{"compound": "triclinic Cs2AgFe3F12", "space_group": "P-1", "method": "r2SCAN+U", "Curie–Weiss θ [K]": -305}